DFT results

According to r2SCAN shifted to the HSE06 gap, SrCuH3 in Cmc21 has a calculated offset of the absorption onset above the band gap of 0.57 eV, a threshold energy for direct absorption of 10 per micrometer of 3.16 eV, an absorption coefficient at 589 nm from direct transitions of 0.040 per μm and a theoretical maximum power conversion efficiency of a 0.5 μm thick solar cell from direct absorption of 10.1 %. According to r2SCAN+rVV10 shifted to the HSE06 gap, Ba4ClPSe2 in No. 10 has a calculated offset of the absorption onset above the band gap of 0.16 eV, a threshold energy for direct absorption of 10 per micrometer of 2.53 eV, an absorption coefficient at 589 nm from direct transitions of 7.4 per μm and a theoretical maximum power conversion efficiency of a 0.5 μm thick solar cell from direct absorption of 28.9 %. At the r2SCAN+rVV10 shifted to the HSE06 gap level, ordered Sn0.75Ge0.25Se in No. 31 shows a calculated offset of the absorption onset above the band gap of 0.03 eV, a threshold energy for direct absorption of 10 per micrometer of 0.90 eV, an absorption coefficient at 589 nm from direct transitions of 75 per μm and a theoretical maximum power conversion efficiency of a 0.5 μm thick solar cell from direct absorption of 13.4 %. At the r2SCAN shifted to the HSE06 gap+SOC level, CdPb2S3 in No. 44 shows a calculated offset of the absorption onset above the band gap of 0.16 eV, a threshold energy for direct absorption of 10 per micrometer of 1.96 eV, an absorption coefficient at 589 nm from direct transitions of 16 per μm and a theoretical maximum power conversion efficiency of a 0.5 μm thick solar cell from direct absorption of 25.9 %. At the r2SCAN shifted to the HSE06 gap level, GeRuTe in No. 14 shows a calculated offset of the absorption onset above the band gap of 0.41 eV, a threshold energy for direct absorption of 10 per micrometer of 1.47 eV, an absorption coefficient at 589 nm from direct transitions of 26 per μm and a theoretical maximum power conversion efficiency of a 0.5 μm thick solar cell from direct absorption of 18.4 %. According to r2SCAN+rVV10 shifted to the HSE06 gap, AlP2RbSe7 in No. 5 has a calculated offset of the absorption onset above the band gap of 0.03 eV, a threshold energy for direct absorption of 10 per micrometer of 2.81 eV, an absorption coefficient at 589 nm from direct transitions of 0.00 per μm and a theoretical maximum power conversion efficiency of a 0.5 μm thick solar cell from direct absorption of 13.1 %. At the r2SCAN+rVV10 shifted to the HSE06 gap level, Cl6PdRa in No. 166 shows a calculated offset of the absorption onset above the band gap of 0.47 eV, a threshold energy for direct absorption of 10 per micrometer of 2.37 eV, an absorption coefficient at 589 nm from direct transitions of 0.047 per μm and a theoretical maximum power conversion efficiency of a 0.5 μm thick solar cell from direct absorption of 13.7 %. According to r2SCAN+rVV10 shifted to the HSE06 gap, CoS4Ta in No. 31 has a calculated offset of the absorption onset above the band gap of 0.09 eV, a threshold energy for direct absorption of 10 per micrometer of 1.02 eV, an absorption coefficient at 589 nm from direct transitions of 18 per μm and a theoretical maximum power conversion efficiency of a 0.5 μm thick solar cell from direct absorption of 10.1 %. According to r2SCAN+rVV10 shifted to the HSE06 gap, Br3FPdTl2 in No. 38 has a calculated offset of the absorption onset above the band gap of 0.93 eV, a threshold energy for direct absorption of 10 per micrometer of 3.64 eV, an absorption coefficient at 589 nm from direct transitions of 0.00 per μm and a theoretical maximum power conversion efficiency of a 0.5 μm thick solar cell from direct absorption of 7.2 %. According to r2SCAN+rVV10 shifted to the HSE06 gap, Cl3I3KNb in No. 160 has a calculated offset of the absorption onset above the band gap of 0.01 eV, a threshold energy for direct absorption of 10 per micrometer of 1.51 eV and a theoretical maximum power conversion efficiency of a 0.5 μm thick solar cell from direct absorption of 32.4 %. According to r2SCAN+rVV10 shifted to the HSE06 gap, RbAg2VS4 in Ama2 has a calculated offset of the absorption onset above the band gap of 0.21 eV, a threshold energy for direct absorption of 10 per micrometer of 2.24 eV, an absorption coefficient at 589 nm from direct transitions of 1.0 per μm and a theoretical maximum power conversion efficiency of a 0.5 μm thick solar cell from direct absorption of 18.8 %. At the r2SCAN+rVV10 shifted to the HSE06 gap level, Rb3SeTe in No. 174 shows a calculated offset of the absorption onset above the band gap of 1.34 eV, a threshold energy for direct absorption of 10 per micrometer of 4.06 eV, an absorption coefficient at 589 nm from direct transitions of 0.00 per μm and a theoretical maximum power conversion efficiency of a 0.5 μm thick solar cell from direct absorption of 5.5 %. At the r2SCAN+U+rVV10 shifted to the HSE06 gap level, CaCl8Li2Mo in No. 2 shows a calculated offset of the absorption onset above the band gap of 0.00 eV, an absorption coefficient at 589 nm from direct transitions of 3.6 per μm and a theoretical maximum power conversion efficiency of a 0.5 μm thick solar cell from direct absorption of 25.4 %. According to r2SCAN+rVV10 shifted to the HSE06 gap, La2LiRbSe4 in No. 63 has a calculated offset of the absorption onset above the band gap of 0.45 eV, a threshold energy for direct absorption of 10 per micrometer of 3.15 eV, an absorption coefficient at 589 nm from direct transitions of 0.00 per μm and a theoretical maximum power conversion efficiency of a 0.5 μm thick solar cell from direct absorption of 5.9 %. According to r2SCAN+rVV10 shifted to the HSE06 gap, Br2Cu in No. 12 has a calculated offset of the absorption onset above the band gap of 0.09 eV, a threshold energy for direct absorption of 10 per micrometer of 2.14 eV, an absorption coefficient at 589 nm from direct transitions of 3.2 per μm and a theoretical maximum power conversion efficiency of a 0.5 μm thick solar cell from direct absorption of 19.7 %. At the r2SCAN+U+rVV10 shifted to the HSE06 gap level, Cl6Co2Cu in No. 15 shows a calculated offset of the absorption onset above the band gap of 0.02 eV, a threshold energy for direct absorption of 10 per micrometer of 2.52 eV, an absorption coefficient at 589 nm from direct transitions of 0.00 per μm and a theoretical maximum power conversion efficiency of a 0.5 μm thick solar cell from direct absorption of 14.2 %. At the r2SCAN+U shifted to the HSE06 gap level, Fe3O14P4 in No. 14 shows a calculated offset of the absorption onset above the band gap of 0.00 eV, a threshold energy for direct absorption of 10 per micrometer of 1.51 eV, an absorption coefficient at 589 nm from direct transitions of 0.00 per μm and a theoretical maximum power conversion efficiency of a 0.5 μm thick solar cell from direct absorption of 12.0 %. At the r2SCAN+rVV10 shifted to the HSE06 gap level, C14H6Br2S4 in No. 14 shows a calculated offset of the absorption onset above the band gap of 0.15 eV, a threshold energy for direct absorption of 10 per micrometer of 2.53 eV, an absorption coefficient at 589 nm from direct transitions of 0.00 per μm and a theoretical maximum power conversion efficiency of a 0.5 μm thick solar cell from direct absorption of 9.7 %. At the r2SCAN+rVV10 shifted to the HSE06 gap level, K8Sb2Se in No. 71 shows a calculated offset of the absorption onset above the band gap of 0.21 eV, a threshold energy for direct absorption of 10 per micrometer of 2.21 eV, an absorption coefficient at 589 nm from direct transitions of 7.7 per μm and a theoretical maximum power conversion efficiency of a 0.5 μm thick solar cell from direct absorption of 28.2 %. At the r2SCAN shifted to the HSE06 gap level, CuAs3O8 in C2/m shows a calculated offset of the absorption onset above the band gap of 0.15 eV, a threshold energy for direct absorption of 10 per micrometer of 1.19 eV, an absorption coefficient at 589 nm from direct transitions of 15 per μm and a theoretical maximum power conversion efficiency of a 0.5 μm thick solar cell from direct absorption of 27.4 %. According to r2SCAN shifted to the HSE06 gap, Cu2NpSb2O4Se2 in C2/m has a calculated offset of the absorption onset above the band gap of 0.26 eV, a threshold energy for direct absorption of 10 per micrometer of 2.61 eV, an absorption coefficient at 589 nm from direct transitions of 5.5 per μm and a theoretical maximum power conversion efficiency of a 0.5 μm thick solar cell from direct absorption of 22.5 %. According to r2SCAN+rVV10 shifted to the HSE06 gap, BrSeTl3 in No. 12 has a calculated offset of the absorption onset above the band gap of 0.59 eV, a threshold energy for direct absorption of 10 per micrometer of 1.89 eV, an absorption coefficient at 589 nm from direct transitions of 13 per μm and a theoretical maximum power conversion efficiency of a 0.5 μm thick solar cell from direct absorption of 14.8 %. At the r2SCAN+rVV10 shifted to the HSE06 gap level, Ag2S4W in No. 111 shows a calculated offset of the absorption onset above the band gap of 0.42 eV, a threshold energy for direct absorption of 10 per micrometer of 2.90 eV, an absorption coefficient at 589 nm from direct transitions of 0.00 per μm and a theoretical maximum power conversion efficiency of a 0.5 μm thick solar cell from direct absorption of 13.1 %. According to r2SCAN+rVV10 shifted to the HSE06 gap, Na2USnSe4 in P2/m has a calculated offset of the absorption onset above the band gap of 0.34 eV, a threshold energy for direct absorption of 10 per micrometer of 2.21 eV, an absorption coefficient at 589 nm from direct transitions of 5.6 per μm and a theoretical maximum power conversion efficiency of a 0.5 μm thick solar cell from direct absorption of 21.1 %. According to r2SCAN+rVV10 shifted to the HSE06 gap, Gd2TeS2 in P-3m1 has a calculated offset of the absorption onset above the band gap of 0.33 eV, a threshold energy for direct absorption of 10 per micrometer of 3.09 eV, an absorption coefficient at 589 nm from direct transitions of 0.00 per μm and a theoretical maximum power conversion efficiency of a 0.5 μm thick solar cell from direct absorption of 7.0 %. At the r2SCAN shifted to the HSE06 gap level, Ba4N4Zr in No. 2 shows a calculated offset of the absorption onset above the band gap of 0.23 eV, a threshold energy for direct absorption of 10 per micrometer of 2.79 eV, an absorption coefficient at 589 nm from direct transitions of 1.1 per μm and a theoretical maximum power conversion efficiency of a 0.5 μm thick solar cell from direct absorption of 21.0 %. According to r2SCAN shifted to the HSE06 gap, AgNa3Pu2S6 in No. 12 has a calculated offset of the absorption onset above the band gap of 0.24 eV, a threshold energy for direct absorption of 10 per micrometer of 1.45 eV, an absorption coefficient at 589 nm from direct transitions of 18 per μm and a theoretical maximum power conversion efficiency of a 0.5 μm thick solar cell from direct absorption of 26.1 %. At the r2SCAN+rVV10 shifted to the HSE06 gap level, Ag2HoTe4Tm in No. 35 (remark: 4f levels left out) shows a calculated offset of the absorption onset above the band gap of 0.53 eV, a threshold energy for direct absorption of 10 per micrometer of 2.56 eV, an absorption coefficient at 589 nm from direct transitions of 2.6 per μm and a theoretical maximum power conversion efficiency of a 0.5 μm thick solar cell from direct absorption of 19.0 %. According to r2SCAN+rVV10 shifted to the HSE06 gap, GaSe2 in No. 2 has a calculated offset of the absorption onset above the band gap of 0.10 eV, a threshold energy for direct absorption of 10 per micrometer of 3.24 eV, an absorption coefficient at 589 nm from direct transitions of 1.4 per μm and a theoretical maximum power conversion efficiency of a 0.5 μm thick solar cell from direct absorption of 24.7 %. At the r2SCAN shifted to the HSE06 gap level, La4CrOS6 in Cm shows a calculated offset of the absorption onset above the band gap of 0.28 eV, a threshold energy for direct absorption of 10 per micrometer of 3.59 eV, an absorption coefficient at 589 nm from direct transitions of 0.00 per μm and a theoretical maximum power conversion efficiency of a 0.5 μm thick solar cell from direct absorption of 7.5 %. According to r2SCAN+rVV10 shifted to the HSE06 gap, Cs2PaS3 in No. 63 has a calculated offset of the absorption onset above the band gap of 0.01 eV, a threshold energy for direct absorption of 10 per micrometer of 2.19 eV, an absorption coefficient at 589 nm from direct transitions of 2.6 per μm and a theoretical maximum power conversion efficiency of a 0.5 μm thick solar cell from direct absorption of 18.6 %. According to r2SCAN+rVV10 shifted to the HSE06 gap, K3PaU2As6 in C2/m has a calculated offset of the absorption onset above the band gap of 0.37 eV, a threshold energy for direct absorption of 10 per micrometer of 1.62 eV, an absorption coefficient at 589 nm from direct transitions of 37 per μm and a theoretical maximum power conversion efficiency of a 0.5 μm thick solar cell from direct absorption of 22.7 %.